Calculated properties

DD-RSH-CAM run on 4H-SiC [P6_3mc], O interstitial (O(i)) (remark: further charges may be stable) finished: ε(2-/0) − E_v = 2.66 eV, E_c − ε(2-/0) = 0.70 eV
r2SCAN meta-GGA run on RuNa2TeO6 [R3] finished: E_above_hull = 0.0 meV/atom, E_coh per atom = 4.24 eV atom⁻¹, crystal density = 4.88 g cm⁻³, formation enthalpy with spin-orbit coupling = -1.452 eV atom⁻¹
r2SCAN meta-GGA run on Ag5B2F12 [P-1] (remark: without LO-TO splitting) finished: highest phonon wavenumber at q = 0 (without LO–TO splitting) = 1062 cm^-1
r2SCAN meta-GGA run on Rh2MgB [Pmma] (remark: elastically unstable) finished: elastic tensor component C44 = 89.2 GPa, elastic tensor component C55 = -23.3 GPa, elastic tensor component C66 = 58.6 GPa
GGA-PBEsol run on LiAsN2 [I-42d] finished: static dielectric constant ε_0 = 10
r2SCAN meta-GGA run on Gd4C2Br3 [Pnma] finished: Re ε_r at 633 nm wavelength = 6.3, imaginary part of the relative permittivity at 633 nm = 4.1
HSE06 hybrid DFT run on BaO [P63/mmc] finished: calculated energy gap = 3.5 eV; vs expt.: BaO (rocksalt, Fm-3m): band gap = 4.0 eV
r2SCAN meta-GGA run on CuYGe2 [P2_1/m] finished: worst-axis resistivity scaling figure of merit ρ_0 × λ = 73.6 ×10⁻¹⁶ Ω m²
HISS run on ZrGeSb [P4/nmm], -1% uniaxial strain along [001] finished: lowest Γ-point phonon frequency excluding acoustic modes (imaginary reported as negative) = 103.4 cm^-1
r2SCAN+rVV10 run on zirconium trialuminide (001) grown on barium stannate (110), lattice match 2 (remark: this method failed a lab check: work of separation) finished: work per unit area to separate the interface into two free surfaces = 2.63 J m⁻²
r2SCAN meta-GGA run on CuPt4Y2Ge3 [P-4m2] finished: average Bader volume per Y atom = 15.5 Å3, average Bader volume per Pt atom = 22.9 Å3, average Bader volume per Cu atom = 12.8 Å3, average Bader volume per Ge atom = 15.1 Å3
r2SCAN meta-GGA run on Sn4Mg4Ca3 [Immm] finished: avg. Im ε_inter for λ from 800 to 2500 nm = 4.8
r2SCAN meta-GGA run on GaTiRh2 [Fm-3m] finished: volume-specific absorption cross-section σ_abs/V of a small sphere in H₂O (400–700 nm) = 6.3 μm²/μm³, volume-specific absorption cross-section σ_abs/V of a small sphere in H₂O (700–1350 nm) = 5.4 μm²/μm³
r2SCAN+rVV10 run on cadmium telluride (110) grown on barium stannate (110), lattice match 2 finished: work per unit area to separate the interface into two free surfaces = 0.600 J m⁻², shortest interatomic distance across the interface = 2.06 Å, interfacial dipole shift = -0.470 eV
PET-MAD-S 1.6 (machine-learned potential) run on BiAg3Ca3P2 [P-6] finished: average volume per atom = 22 Å³/atom
r2SCAN+rVV10 run on CeSr3S7 [Imm2] finished: E_above_hull = 3 meV/atom, E_coh per atom = 4.81 eV atom⁻¹, crystal density = 3.79 g cm⁻³
r2SCAN meta-GGA run on C15 Mo2Hf finished: mean density of states in a window of roughly ±0.2 eV centred on E_F = 0.490 states/eV per atom
r2SCAN meta-GGA run on NiFeP2O8 (10-11) surface [R3], O termination above O, PO (out of PO2) and O finished: workfunction = 8.1 eV
r2SCAN meta-GGA run on In4LaCa [F-43m] finished: reflectivity (450 nm) = 59 %, reflectivity (550 nm) = 55 %, reflectivity (633 nm) = 61 %, reflectivity (650 nm) = 63 %
r2SCAN meta-GGA run on IrRh2Ni [Pmmm] finished: highest spin moment in any atom-centred sphere = 0.73 μB
r2SCAN meta-GGA run on ScAgSe2 [P2_12_12_1] finished: band-gap shift per unit pressure = -40.1 meV/GPa, calculated volume deformation potential of the band gap a_V = 2.55 eV, calculated direct band gap deformation potential ∂E_g,dir/∂ln V = 2.55 eV, B = 63.6 GPa
r2SCAN meta-GGA run on B2 NiTi finished: mean atoms-in-molecules (AIM) charge on Ti = 1.33 e, mean atoms-in-molecules (AIM) charge on Ni = -1.33 e
r2SCAN+U run on CrLaBaO4 [I4mm] finished: bulk-to-shear modulus ratio = 1.90, longitudinal wave velocity = 6.09 km/s, transverse speed of sound = 3.39 km/s, Debye velocity = 3.77 km/s, T_D = 465 K, amorphous limit of the lattice thermal conductivity = 1.2 W/m-K
r2SCAN with HSE06 band edges run on wurtzite BeSe, N incorporated on the Se sublattice (N(Se)), in the growth regime where the defect forms most readily finished: defect formation energy at mid-gap = 0.59 eV